Computed values

Q: What does r²SCAN+SOC give for ZnAlBS4 [I-4]?
A: The valence spin splitting is 5 meV and the conduction spin splitting is 0.00 meV.